Calculated properties

[r2SCAN meta-GGA] cubic ZrRu3C (space group Pm-3m, cubic), (100) facet (remark: on the Ru2C side of (100), next to Ru): kinetic barrier to dissociation of surface-bound H2 with the r2SCAN meta-GGA = 0.15 eV, transition-state energy ETS for dissociative adsorption of H2 (r²SCAN) = -0.08 eV
[r2SCAN meta-GGA] orthorhombic Ba2ZnS3 (space group Pnma, orthorhombic), (013) facet (remark: on (013), next to S and Zn): kinetic barrier to dissociation of surface-bound H2 with the r2SCAN meta-GGA = 1.12 eV, r2SCAN H2(g) dissociative chemisorption barrier = 1.036 eV, r2SCAN final-state (FS) energy of H2 split into neighbouring adsorbates = 0.72 eV, transition-state energy ETS for dissociative adsorption of H2 (r²SCAN) = 1.04 eV